Simulation summary

When NiCu₂GeO₄ (space group P2/m, No. 10) is calculated with r2SCAN+U, the Neel temperature is 22 K, the mean field temperature is 38 K, the Curie Weiss temperature is -1.8 K, the magnon bandwidth is 17 meV, the fastest magnon speed is 4.0 km/s and the slowest magnon speed is 0.82 km/s.